Simulation summary

## Ge5S2SeTe2 (space group P1, triclinic), neutral Ge vacancy (VGe) (site 4 of 5), 50 atoms per supercell
HSE06 results
calculated ε(lowest unoccupied) − ε(highest occupied): 0.000 eV

## triclinic CuB2SnO6 (space group P-1), neutral copper on the boron site, 30 atoms/cell
HSE06 results
calculated ε(lowest unoccupied) − ε(highest occupied): 2.089 eV
net spin magnetization integrated over the cell: 3 μB
highest spin magnetic moment among all atomic sites: 0.807 μB

## Cu3AsS4 (space group Pmn2_1, orthorhombic)
HSE06 results
calculated ε(lowest unoccupied) − ε(highest occupied): 1.296 eV

## AsOF (space group P2_1, monoclinic), neutral H interstitial (H_{i}), 36 atoms per supercell
DSH results
calculated ε(lowest unoccupied) − ε(highest occupied): 4.278 eV
net spin magnetization integrated over the cell: 1 μB
highest spin magnetic moment among all atomic sites: 0.232 μB

## Pb3O4 (space group Pbam), P substituting for Pb (site 1 of 2), 1 in 12
r2SCAN results
calculated ε(lowest unoccupied) − ε(highest occupied): 0.000 eV

## ReGaSi (space group P4/nmm, tetragonal)
vdW-DF-C09 results
calculated ε(lowest unoccupied) − ε(highest occupied): 0.159 eV

## Zr2N2O (space group Immm), V substituting for Zr, under +3% of biaxial strain in the (100) plane (on the ordered crystal's own axes), 25% V
evGW0@r2SCAN results
calculated ε(lowest unoccupied) − ε(highest occupied): 1.509 eV

## silicon(IV) oxide (space group Ibam, orthorhombic), Bi-on-Si substitution (BiSi) (site 1 of 2), site fraction 1/12
DD-r2SCANH results
calculated ε(lowest unoccupied) − ε(highest occupied): 4.671 eV
net spin magnetization integrated over the cell: 1 μB
highest spin magnetic moment among all atomic sites: 0.300 μB

## LiNbO3-type LiUO3, Na-on-Li substitution (NaLi), site fraction 1/8
M05-2X results
calculated ε(lowest unoccupied) − ε(highest occupied): 7.909 eV
net spin magnetization integrated over the cell: 8 μB
highest spin magnetic moment among all atomic sites: 1.034 μB

## silver orthothiophosphate (space group Pmn2_1, orthorhombic), Co-on-Ag substitution (CoAg) (site 2 of 2), site fraction 1/12
LDA results
calculated ε(lowest unoccupied) − ε(highest occupied): 0.167 eV

## monoclinic CaGe2O5, Mg-on-Ge substitution (MgGe) (6-fold site), site fraction 1/8
r2SCAN results
calculated ε(lowest unoccupied) − ε(highest occupied): 0.980 eV

## Mg2CdHgTe4 (space group P3m1, trigonal), Bi-on-Hg substitution (BiHg), site fraction 1/4
DD-PBE0 results
calculated ε(lowest unoccupied) − ε(highest occupied): 0.000 eV